crystal & space group & functional & remark & result \\
\hline
Sc3SiS2 & Immm & r2SCAN meta-GGA & - & cell volume (Z = 2) 224.6 Å³ \\
Pd$_{2}$NiTc$_{3}$ & Pmmn & r2SCAN meta-GGA & - & cell volume (24 atoms) 329.8 Å³ \\
Pt$_{4}$NaSi$_{3}$ & P4/mmm & r2SCAN meta-GGA & - & cell volume 128.8 Å³; number of formula units Z 1; volume per atom 16.10 Å³ \\
Se2I & C2/m & PET-MAD-S 1.6+D3(BJ) (machine-learned potential) & - & cell volume (Z = 4) 379.4 Å³ \\
AlGaSb$_{2}$ & R3m & PET-MAD-S 1.6 (machine-learned potential) & - & cell volume (hexagonal axes) 350.9 Å³; number of formula units Z 3 \\
K$_{2}$ZrO$_{3}$ (potassium zirconate) & C2/m & r2SCAN meta-GGA & - & cell volume 370.8 Å³; number of formula units Z 4 \\
Hf$_{2}$NO & R-3m & MACE-MPA-0 (machine-learned potential) & doubtful: it relaxed to a cell whose proportions differ from the given one's by over 8% & cell volume (hexagonal axes) 142.2 Å³; number of atoms in the cell 12; volume per atom 11.85 Å³ \\
rock-salt ScBi & Fm-3m & revTPSS & - & cell volume 213.1 Å³; number of formula units Z 4; volume per atom 26.64 Å³ \\